First-principles data

NbOs₂Ta₃ (Cmmm) / DFT (r2SCAN) / resistivity times mean free path along worst axis: 24.4 ×10⁻¹⁶ Ω m²
BaO₆SrZr₂ (P4/mmm) / an optimally tuned hybrid with spin-orbit coupling / theoretical band gap: 5.45 eV
CdK₂O₃ (Cc) / GW (G0W0 from HSE06) / theoretical band gap: 4.42 eV
β-Ga₂O₃ (C2/m), N(O)-Si(Ga) pair / hybrid DFT (HSE06) (remark: the host may rearrange around N_O–Si_Ga(+6); N_O–Si_Ga(+6) may not be converged) / binding energy (positive if they attract) (Fermi level at the host's own trapped hole's level): -1.36 eV
AlLa₅O₁₃Si₂ (Pm) / DFT (r2SCAN) / theoretical band gap: 4.93 eV
La₁₆Ni₈O₃₃ (I4̄) / r2SCAN+U / shear modulus: 67.7 GPa / Young's modulus: 174 GPa / Poisson ratio: 0.28 / density: 6.99 g/cm³ / hydrostatic bulk modulus: 131 GPa / universal anisotropy index: 0.47
Ag₃Au₁₂Sc (P4/mmm) / DFT (r2SCAN) / states at the Fermi level per eV per atom of its element (Sc 3d): 0.85 / states at the Fermi level per eV per atom of its element (Ag 4d): 0.025 / states at the Fermi level per eV per atom of its element (Au 5d): 0.11
O₈PbRb₂Se₂(0001) surface (R3̄m), Rb-terminated, with 3 O beneath, from the bulk band edges / DFT (r2SCAN) / surface electron affinity: 0.55 eV